First-principles data

CsClO3 [R3m]
functional: DFT-r2SCAN
electron effective mass for density of states calculations: 2.5 m0
electron effective density of states (Nc) at 300 K: 1e+20 cm⁻³
CB1–CB2 separation: 0.00 eV
effective hole mass: 4.1 m0
m*_DOS,h: 4.3 m0
effective density of states at the valence band edge at 300 K: 2.3e+20 cm⁻³

SrRuF6 [P-1]
functional: DFT-r2SCAN
enthalpy of formation: -2.87 eV/atom